According to r²SCAN+rVV10, tetragonal LaBiCdO2F4 (space group No. 107) has a computed Eg of 0.41 eV.

At the r²SCAN+rVV10 level, rhombohedral BaHf4S8 (space group No. 166) shows a computed Eg of 0.00 eV.

At the HISS level, tetragonal Pt4AgCu5 (space group No. 123) shows a computed Eg of 0.00 eV.

At the r²SCAN+rVV10 level, monoclinic In4AlS6 (space group No. 9) shows a computed Eg of 0.00 eV.